HSE12s+SOC predicts that Cu2GeSeTe2 (space group Cm) has a cell volume (Z = 2) of 305.0 Å³.

GGA-PBEsol gives Hf4NiPd7Sn4 (space group P-43m) a cell volume (16 atoms) of 272.9 Å³.

r²SCAN predicts that TiGe4O10 (space group P-1) has a cell volume of 286.2 Å³ and a number of formula units Z of 2.

r²SCAN predicts that Ni3Cu (space group I4/mmm) has a cell volume of 171.2 Å³ and a number of atoms in the cell of 16.

HISS gives Cs2MnCl4 (space group I4/mmm) (remark: not the ground state) a cell volume of 449.7 Å³ and a number of atoms in the cell of 14.

r²SCAN gives LuAlO3 (space group R3c) a cell volume (hexagonal axes) of 300.3 Å³ and a number of formula units Z of 6.

r²SCAN predicts that Cd3PBrI2 (space group Pm) has a cell volume (7 atoms) of 248.6 Å³.

r²SCAN predicts that BeMo2O7 (space group C2) has a cell volume (20 atoms) of 291.0 Å³.

r²SCAN predicts that Sc2Mn3Ge (space group Ama2) has a cell volume of 402.7 Å³ and a number of formula units Z of 4.

r²SCAN predicts that Na2BaCu4O8 (space group Immm) has a cell volume of 437.7 Å³ and a number of atoms in the cell of 30.

LDA predicts that fcc La has a cell volume (4 atoms) of 129.6 Å³.

SevenNet-0 (machine-learned potential) predicts that Ta3NbV (space group C2/m) has a cell volume (Z = 4) of 347.6 Å³ and a volume per atom of 17.38 Å³.

PET-OMAD-S (machine-learned potential) gives YScInN3 (space group P-3m1) a cell volume (Z = 2) of 151.8 Å³.

GGA-PBE gives B2 TiCo (space group Pm-3m) a cell volume of 26.48 Å³ and a number of formula units Z of 1.

r²SCAN predicts that Mg2HfO4 (space group C2/m) has a cell volume (Z = 2) of 176.8 Å³.

r²SCAN predicts that Li3NbO4 (space group P2/c) has a cell volume of 148.5 Å³, a number of atoms in the cell of 16 and a volume per atom of 9.280 Å³.

r2SCAN+rVV10 predicts that MnGa2S2Se2 (space group P1) has a cell volume of 161.2 Å³, a number of atoms in the cell of 7 and a volume per atom of 23.02 Å³.

r²SCAN predicts that Ca3RhCu3 (space group C2/m) has a cell volume (28 atoms) of 595.3 Å³.

r2SCANh predicts that GeSb2O5 (space group Cmc21) has a cell volume of 459.8 Å³ and a number of atoms in the cell of 32.

vdW-DF3-opt2 predicts that TaTcO4Cl4 (space group Amm2) has a cell volume of 411.0 Å³ and a number of formula units Z of 2.

r²SCAN predicts that Cu3Al (space group Pm-3n) has a cell volume of 97.84 Å³ and a number of atoms in the cell of 8.

r2SCAN+rVV10 predicts that Cs2MgSe2 (space group Ibam) has a cell volume (Z = 4) of 732.0 Å³.

r²SCAN predicts that TiV3 (space group Fm-3m) has a cell volume (Z = 4) of 225.9 Å³ and a volume per atom of 14.12 Å³.

r²SCAN predicts that TlGaTe2 (space group C2) has a cell volume of 2220 Å³ and a number of formula units Z of 16.

MACE-MPA-0 (machine-learned potential) predicts that Pd2PTe3 (space group P-3m1) has a cell volume (Z = 2) of 291.1 Å³.

r²SCAN predicts that YAg2Zn2 (space group I4/mmm) has a cell volume of 191.9 Å³ and a number of formula units Z of 2.

PET-OMat-S+D3(BJ) (machine-learned potential) predicts that In2PAs (space group P3m1) has a cell volume (4 atoms) of 108.2 Å³.

r2SCAN+rVV10 gives Cs2CoMnF6 (space group I4/mmm) a cell volume (20 atoms) of 305.4 Å³ and a volume per atom of 15.27 Å³.

GGA-PBEsol gives Cu2Al5 (space group I4/mmm) a cell volume of 204.2 Å³ and a number of atoms in the cell of 14.

vdW-DF-C09 gives Pb3SiSn4 (space group Cm) a cell volume (Z = 2) of 574.1 Å³ and a volume per atom of 35.88 Å³.

PET-MAD-S 1.6 (machine-learned potential) gives In3Al2As5 (space group R3m) a cell volume (hexagonal axes) of 784.2 Å³ and a number of formula units Z of 3.

r2SCAN+rVV10 gives Cs2SrInSb2 (space group Ibam) a cell volume of 1016 Å³ and a number of formula units Z of 4.